DFT results

PbPdSe in P213, (210) surface | DFT (r2SCAN) | workfunction 4.68 eV
La2RhCuZn4 in Amm2, (100) surface, ending in LaCu over Zn | DFT (r2SCAN) | workfunction 2.51 eV
N5 Th1 Y4 in I4/m, (001) surface plane | DFT (r2SCAN) | workfunction 1.61 eV
O24 Ti1 V15 in P1, (011) surface plane, terminated by 4 O, with 4 V, 4 O, 4 V, 4 O, 4 O and TiV3 beneath | DFT (r2SCAN) | workfunction 3.88 eV
ThCr2Si2-type LaCo2P2 in I4/mmm, (001) surface plane, P-terminated, with 2 Co beneath | DFT (r2SCAN) | workfunction 5.03 eV
Ta3AlC2 MAX phase, (0001) surface plane, Ta-terminated, with C beneath | DFT (r2SCAN) | workfunction 4.99 eV
C3 Fe17 Y2 in R-3m, (10-11) surface plane, Fe-terminated, with Fe and Fe4C beneath | DFT (r2SCAN) | workfunction 4.07 eV
C2 Nb1 Ta2 in C2/c, (11-1) surface plane | DFT (r2SCAN) | workfunction 3.61 eV
Al1 Lu1 Pd1 in P-62m, (10-10) surface plane, film thickness 12.4 Å | DFT (r2SCAN) | workfunction 3.37 eV
N1 Nb2 Zr1 in P4/nmm, (100) surface plane, film thickness 4.9 Å | r2SCAN+SOC | workfunction 3.40 eV
Co1 Fe7 in P4/mmm, (101) surface plane, terminated by half a plane of Fe, with 2 Fe and FeCo beneath | DFT (r2SCAN) | workfunction 3.88 eV
Ba2 Gd5 Sb3 Te4 in I4/mmm, (001) surface plane | DFT (r2SCAN) | workfunction 1.62 eV